DFT results

r²SCAN run on PtCaSbO₆ (P3̄1c) finished: number of 5d electrons per platinum atom in filled states = 7.3, centroid of the occupied Pt 5d PDOS (EF = 0) = -4.22 eV, number of 5s electrons per antimony atom in filled states = 0.7, centroid of the occupied Sb 5s PDOS (EF = 0) = -8.02 eV, number of 5p electrons per antimony atom in filled states = 1.0, centroid of the occupied Sb 5p PDOS (EF = 0) = -4.98 eV
r2SCAN with spin–orbit coupling run on Na5InBr6 (C2/m) finished: SOC-induced valence-band spin splitting = 0.00 meV, valence-band spin-splitting coefficient α = 0.00 eV Å, conduction-band spin splitting = 0.00 meV, coefficient α of the linear-in-k spin splitting in the conduction band = 0.00 eV Å
r2SCAN+U+rVV10 run on VSnNaCl₆ (P3̄1c) finished: E above hull = 55 meV per atom, density = 3.00 g cm⁻³, ΔHf (incl. SOC) = -1.467 eV/atom
r²SCAN run on NbTi₃C₄ (Cmmm) finished: small-sphere absorption in water over the 400–700 nm range = 8.6 μm²/μm³, small-sphere absorption in water over the 700–1350 nm range = 8.4 μm²/μm³
SevenNet-l3i5 (machine-learned potential) run on Mo₈W₂Ta (C2/m) finished: volume = 16.1 Å^3/atom
r²SCAN run on CuCN₂ (Cmcm) finished: bulk/shear modulus ratio = 2.31, longitudinal sound velocity vL = 4.74 km/s, transverse elastic wave velocity vt = 2.48 km/s, average acoustic velocity = 2.78 km/s, T_Debye = 372 K, theoretical minimum κL = 1.1 W m⁻¹ K⁻¹
r²SCAN run on wurtzite BeO (P6₃mc), substitutional lithium impurity at the beryllium site adjacent to a substitutional lithium impurity at the beryllium site finished: trap level Et − Ev (-1/-2) = 1.48 eV
r²SCAN run on CrW₂V₂ (C2/m) finished: interband ε2 at 3 eV = 21, interband ε2 at 5 eV = 19
r²SCAN run on ZnCdSi₂As₄ (I4̄) finished: mean Bader basin volume V_Bader of Cd = 22.0 Å³, mean Bader basin volume V_Bader of Zn = 16.1 Å³, mean Bader basin volume V_Bader of Si = 13.7 Å³, mean Bader basin volume V_Bader of As = 29.0 Å³
r²SCAN run on Ca2CrRuO6 (P21/c) finished: Curie temperature = 397 K, molecular-field ordering temperature = 551 K, Weiss temperature θW = -570 K, magnon bandwidth = 113 meV
r²SCAN run on Fe₄CaO₆ (Cmcm) finished: modulus of rigidity = 76 GPa, modulus of elasticity in tension = 199 GPa
PET-OMAD-S (machine-learned potential) run on HfSr₂Te₄(010) surface (Pbam), 6.6 Å thin film finished: surface energy per unit area = 0.49 J/m²